Task: estimate the r²SCAN+rVV10 result for Li2YbGeS4 (I-42m).
Answer: bulk modulus B_0 50 GPa

Task: estimate the LDA result for Si7C5 (P31m, no. 157).
Answer: bulk modulus B_0 192 GPa

Task: estimate the PBEsol result for BaCaOTe (P63mc).
Answer: bulk modulus B_0 40 GPa

Q: What does PBEsol give for FeRu (P63/mmc)?
A: The bulk modulus B_0 is 267 GPa.

Task: estimate the r²SCAN+U result for SrNi2(AsO4)2 (R-3, no. 148).
Answer: bulk modulus B_0 73 GPa

Task: estimate the r2SCAN result for ScZr2Al (I-4m2, no. 119).
Answer: bulk modulus B_0 88 GPa

Q: What does r2SCAN give for YAlTeO6 (P312, no. 149)?
A: The bulk modulus B_0 is 166 GPa.

Task: estimate the r2SCAN result for YMn4P2 (P4_2/mnm, no. 136).
Answer: bulk modulus B_0 88 GPa

Q: What does r2SCAN give for Ca2AuIn8 (P4/mmm)?
A: The bulk modulus B_0 is 48 GPa.

Q: What does r2SCAN give for La3Mn2Si2N3 (I4/mmm, no. 139)?
A: The bulk modulus B_0 is 115 GPa.

Q: What does r2SCAN give for Sm2Hf2O7 pyrochlore?
A: The bulk modulus B_0 is 184 GPa.

Task: estimate the r²SCAN+U result for Ba2FeNbO6 (P-3m1).
Answer: bulk modulus B_0 143 GPa